First-principles data

| crystal | space group | functional | result |
|---|---|---|---|
| MoS2 | Cm | PBE+D3(BJ) | unit cell volume 103.0 Å³; number of formula units Z 2 |
| alpha′-FeCo | - | EAM (force field) | unit cell volume (2 atoms) 22.75 Å³; volume per atom 11.37 Å³ |